Simulation summary

We ran r2SCAN on Pt3GeSi2 [P21/m] and found that its L* (CIELAB colour) is 75, its CIELAB a* is 0.00, its CIE 1976 b* coordinate is 2 and its chroma in the CIE L*a*b* colour space is 2.